BiCdNa (F-43m) by SCAN+rVV10 => volume of the unit cell (Z = 4) 345.4 Å³, volume per atom 28.78 Å³
Zn4SSeTe2 (P3m1) by SevenNet-l3i5 (machine-learned potential) => volume of the unit cell (8 atoms) 206.6 Å³
As2Cd2Ra (Pnma) by r2SCAN+rVV10 => volume of the unit cell (20 atoms) 553.0 Å³
Heusler MnNi2Sn by TPSS => volume of the unit cell 214.6 Å³, number of formula units Z 4
FNbO7SbTa (Amm2) by r2SCAN => volume of the unit cell 264.2 Å³, number of formula units Z 2
CaSn (Cmcm) by PBEsol => volume of the unit cell (Z = 4) 235.2 Å³
AgF12Na6 (P-1) by r2SCAN => volume of the unit cell 256.1 Å³, number of atoms in the cell 19, volume per atom 13.48 Å³
BiSbSeTe2 (Cm) by PBE+D3(BJ) => volume of the unit cell 305.9 Å³, number of formula units Z 2
Fe6SnV (P4/mmm) by r2SCAN => volume of the unit cell (8 atoms) 103.6 Å³
NbMoNi4Si6 (Pm) by HSE06 => volume of the unit cell 164.4 Å³, number of atoms in the cell 12, volume per atom 13.70 Å³
3R-S2Ta by PBE+D3(BJ) => volume of the unit cell (hexagonal axes) 168.4 Å³, number of formula units Z 3, volume per atom 18.71 Å³
HNZr (F-43m) by HSE06 => volume of the unit cell 124.1 Å³, number of atoms in the cell 12, volume per atom 10.34 Å³
AgAu4Sr (F-43m) by r2SCAN => volume of the unit cell 494.6 Å³, number of atoms in the cell 24
B2 RuZr by r2SCAN => volume of the unit cell 34.64 Å³, number of formula units Z 1, volume per atom 17.32 Å³
AlGaIn2S4 (I-4) by PBEsol => volume of the unit cell 375.7 Å³, number of formula units Z 2, volume per atom 23.48 Å³
perovskite AlCTi3 by PBEsol => volume of the unit cell 71.04 Å³, number of atoms in the cell 5, volume per atom 14.21 Å³
PdCuAu2 (P4/mmm) by r2SCAN => volume of the unit cell (Z = 1) 61.76 Å³, volume per atom 15.44 Å³
C16HfNb7Zr8 (P-1) by r2SCAN => volume of the unit cell (32 atoms) 389.1 Å³, volume per atom 12.16 Å³
bct Si (I4/mmm) by HSE06 => volume of the unit cell (8 atoms) 169.4 Å³, volume per atom 21.17 Å³
K2SbBr5 (C2) by r2SCAN+rVV10 => volume of the unit cell (16 atoms) 644.2 Å³
Au3Bi2K3 (Cmce) by r2SCAN+rVV10 => volume of the unit cell 1071 Å³, number of atoms in the cell 32
KNaHgGe (P21/m) by r2SCAN+rVV10 => volume of the unit cell (8 atoms) 230.8 Å³, volume per atom 28.85 Å³
CuLaSe2 (P2/m) by r2SCAN+rVV10 => volume of the unit cell (8 atoms) 202.9 Å³, volume per atom 25.36 Å³
Al9Ga3N2 (P-3m1) by r2SCAN => volume of the unit cell 217.5 Å³, number of atoms in the cell 14